Simulation summary

tetragonal BiOI in P4/nmm; DD-RSH-CAM with spin-orbit coupling; calculated E_gap 2.20 eV; vs experiment: band gap 1.89 eV (298 K, indirect, optical absorption)